Calculated properties

Ca2NiSi in R3m was studied in r2SCAN+rVV10, where its hull distance equals 29 meV per atom, its cohesive energy of the solid equals 3.99 eV/atom, its total DOS at the Fermi energy equals 0.64 per eV per atom, its band-structure Sommerfeld coefficient γ_band equals 6.00 mJ/(mol K²) and its ρ_calc equals 2.66 g/cc.